DFT results

According to r²SCAN, Y13Mg2 (P-1) has an elastic constant (C24) of 5.3 GPa, an elastic constant (C25) of 5.0 GPa, an elastic constant (C26) of -2.9 GPa, an elastic constant (C34) of -7.0 GPa, an elastic constant (C35) of 6.7 GPa and an elastic constant (C36) of 4.1 GPa.

According to r²SCAN, La2Rh3PdAs4 (#115) (remark: metallic, and in good metals electrons carry most of the heat) has a bulk over shear modulus of 3.01, a longitudinal sound speed of 4.71 km/s, a transverse sound speed of 2.26 km/s, a mean sound speed of 2.54 km/s, a Debye temperature of 284 K and a minimum lattice thermal conductivity of 0.72 W/(m K).